1. ordered AlP0.4As0.4Sb0.2 (No. 119): DFT-LDA unit cell volume 449.0 Å³, number of atoms in the cell 20
2. Ca2OsO6 (P-3): r²SCAN unit cell volume (9 atoms) 105.1 Å³
3. Pb2SeTe (R3m): r²SCAN+rVV10 volume of the unit cell (hexagonal axes) 482.9 Å³, number of formula units Z 3
4. LiCrBr3 (No. 161): r²SCAN+rVV10 cell volume V (hexagonal axes, Z = 6) 697.2 Å³